First-principles data

| compound | space group | system | functional | remark | result |
|---|---|---|---|---|---|
| BaO₃Sn₂ | C2/c, #15 | In substitutional on Sn, in the growth that favours it most | r2SCAN with HSE06 band edges | - | defect formation energy of the +1 charge state for E_F at the valence band edge 0.85 eV; defect formation energy of the 0 charge state for E_F at the valence band edge 0.68 eV; defect formation energy of the -1 charge state for E_F at the valence band edge 1.31 eV |
| CdMgTe₄Zn₂ | I-42m, #121 | Li substitutional on Mg, in the growth that favours it most | r2SCAN+rVV10 with HSE06 band edges | - | defect formation energy of the +1 charge state for E_F at the valence band edge 1.15 eV; defect formation energy of the 0 charge state for E_F at the valence band edge 1.05 eV; defect formation energy of the -1 charge state for E_F at the valence band edge 1.13 eV |
| DyPSe3S | P-1 | Zr on Dy's site, in the growth that favours it most | r2SCAN+rVV10 with HSE06 band edges | - | defect formation energy of the +1 charge state for E_F at the valence band edge -0.48 eV |
| GaNO₂Zn₂ | Cmc2₁, #36 | C substitutional on O, in equilibrium with the phases into which the crystal would decompose | r2SCAN with HSE06 band edges | further charges may be stable | defect formation energy of the -2 charge state for E_F at the valence band edge 9.13 eV |
| cinnabar-type HgSe | - | Ag substitutional on Hg, in the growth that favours it most | r2SCAN+rVV10 with HSE06 band edges | further charges may be stable | defect formation energy of the +1 charge state for E_F at the valence band edge 0.51 eV; defect formation energy of the 0 charge state for E_F at the valence band edge 0.81 eV; defect formation energy of the -1 charge state for E_F at the valence band edge 0.99 eV |
| AsHgInSe | R3m, #160 | C substitutional on As, in the growth that favours it most | r2SCAN+rVV10 with HSE06 band edges | - | defect formation energy of the +1 charge state for E_F at the valence band edge 4.41 eV; defect formation energy of the 0 charge state for E_F at the valence band edge 3.67 eV; defect formation energy of the -1 charge state for E_F at the valence band edge 3.69 eV |
| AsCuGeS | R3m, #160 | Al substitutional on Ge, in the growth that favours it most | r2SCAN with HSE06 band edges | - | defect formation energy of the 0 charge state for E_F at the valence band edge 0.95 eV; defect formation energy of the -1 charge state for E_F at the valence band edge 1.02 eV |
| SrCa4O5 | C2/m | La on Ca's site, site 4i at 0.4 0 0.6, in the growth that favours it most | r2SCAN with HSE06 band edges | further charges may be stable | defect formation energy of the +1 charge state for E_F at the valence band edge -3.81 eV |